{"compound": "Sr2FePtO6", "space_group": "P21/c", "method": "r2SCAN+U", "net magnetic moment [μB/formula unit]": 6.0}
{"compound": "CaCuF4", "space_group": "I4/mcm", "method": "r2SCAN+U", "total magnetic moment [μB per formula unit]": 0.00}